First-principles data

Formula & Symmetry & Theory & Result \\
\hline
LuLaO$_{3}$ & P3m1 & PET-OMat-S (machine-learned potential) & unit cell volume 73.52 Å³; number of formula units Z 1 \\
Ir$_{12}$Gd$_{2}$Sb$_{7}$ & P-6 & PBE+U & unit cell volume 399.2 Å³; number of atoms in the cell 21 \\
AgBaAs & P-6m2 & DFT (r2SCAN) & unit cell volume (Z = 1) 83.94 Å³ \\
CrHf$_{2}$C$_{3}$ & P6$_{3}$/mmc & DFT (r2SCAN) & unit cell volume (12 atoms) 133.3 Å³; volume per atom 11.11 Å³ \\
Ru$_{3}$NbTaTi & P3m1 & optB86b-vdW & unit cell volume (Z = 1) 91.69 Å³ \\
Hg$_{2}$Th & P6/mmm & DFT-PBEsol & unit cell volume (Z = 1) 72.30 Å³; volume per atom 24.10 Å³ \\
AuFeF$_{5}$ & C2/c & r²SCAN+rVV10 & unit cell volume (Z = 4) 397.0 Å³; volume per atom 14.18 Å³ \\
ordered Sr$_{0.5}$Ba$_{0.5}$TiO$_{3}$ & P4/mmm & CHGNet 0.3.0 (machine-learned potential) & unit cell volume (10 atoms) 127.0 Å³ \\